Calculated properties

C$_{5}$H$_{10}$N$_{10}$O$_{2}$ in P$\bar{1}$, no. 2
functional: HSE06+D3(BJ)
unit-cell volume: 574.0 Å³
number of formula units Z: 2

NiFeO2(OH)2 in Fdd2
functional: DFT-r2SCAN
volume of the unit cell (Z = 8): 496.6 Å³